CaNi$_2$Si (P6$_3$/mmc, no. 194) / DFT (r2SCAN) / visible light transmission (VLT) through a 10 nm film 40 % / width of the energy range where the principal components of Re ε differ in sign 0.71 eV / mean imaginary dielectric constant ε₂ due to interband transitions at wavelengths of 800 to 2500 nm 9.9
Sc$_3$Hf$_2$ZrN$_6$ (C2/m, no. 12) / DFT (r2SCAN) / visible light transmission (VLT) through a 10 nm film 90 % / width of the energy range where the principal components of Re ε differ in sign 0.00 eV / mean imaginary dielectric constant ε₂ due to interband transitions at wavelengths of 800 to 2500 nm 2.3
Sr$_2$AuGe (P4/mmm, no. 123) / DFT (r2SCAN) / visible light transmission (VLT) through a 10 nm film 48 % / width of the energy range where the principal components of Re ε differ in sign 0.00 eV / mean imaginary dielectric constant ε₂ due to interband transitions at wavelengths of 800 to 2500 nm 28
CaY$_4$Te$_5$ (I4/m, no. 87) / r2SCAN+rVV10 / visible light transmission (VLT) through a 10 nm film 81 % / width of the energy range where the principal components of Re ε differ in sign 0.00 eV / mean imaginary dielectric constant ε₂ due to interband transitions at wavelengths of 800 to 2500 nm 6.5